DFT results

* Nb4V2Mo3 [P-3m1]: DFT (r2SCAN) reflectivity for light of wavelength 450 nm 58 %, reflectivity for light of wavelength 550 nm 58 %, reflectivity for light of wavelength 633 nm 60 %, reflectivity for light of wavelength 650 nm 60 %
* intermetallic Sc3Pd2Zn3 [#189]: DFT (r2SCAN) reflectivity for light of wavelength 450 nm 52 %, reflectivity for light of wavelength 550 nm 58 %, reflectivity for light of wavelength 633 nm 58 %, reflectivity for light of wavelength 650 nm 60 %
* intermetallic CaY2Ga9 [#123]: DFT (r2SCAN) reflectivity for light of wavelength 450 nm 75 %, reflectivity for light of wavelength 550 nm 76 %, reflectivity for light of wavelength 633 nm 75 %, reflectivity for light of wavelength 650 nm 75 %
* LaMg2GaN [Cmcm]: DFT (r2SCAN) reflectivity for light of wavelength 450 nm 46 %, reflectivity for light of wavelength 550 nm 46 %, reflectivity for light of wavelength 633 nm 50 %, reflectivity for light of wavelength 650 nm 51 %